Simulation summary

Hf4Zr6Co9AuSn2Bi8 (P-4), temperature: 900, carriers: electrons, doping: 19 by DFT-r2SCAN → μe (AMSET, 900 K, second-best axis) 4 cm²/(V s), fraction of electron scattering due to polar phonons in the pure crystal at 900 K 97 %, Fröhlich scattering rate for electrons in the pristine material at 900 K 118.5 per ps, μe (n = 10¹⁹ cm⁻³, 900 K, AMSET) 6 cm²/(V s), electrical conductivity at an electron concentration of 10¹⁹ cm⁻³ and 900 K (AMSET) 9 S/cm, (S²σ)_max along the best-performing axis (n-type, T = 900 K, AMSET) 59.0 μW/(cm K²)